| Compound | Space group | Theory | Remark | Formation energy [eV/atom] |
|---|---|---|---|---|
| MgO₄SnZn | Cm | r2SCAN+rVV10 | doubtful: it includes the strain energy of another functional's geometry | -2.2 |